Computed values

## AgCuCo$_{2}$W$_{2}$Ti$_{2}$ (Pm), 1/1 superlattice
PBEsol results
mean interatomic distance between copper and its 9 nearest neighbouring atoms: 2.624 Å
mean interatomic distance between silver and its 9 nearest neighbouring atoms: 2.675 Å